Calculations on BaPt4In6 [P-6m2] with r²SCAN yield a heat of formation of -0.70 eV per atom.